DFT results

CuAu-ordered InGaP2 [P-4m2] by LAK → average volume per atom 23.8 Å³/atom
post-perovskite MgGeO3 [Cmcm] by Boltzmann equation in r²SCAN → orientation-averaged phonon thermal conductivity at 300 K from r²SCAN Boltzmann transport calculations 6.00 W/mK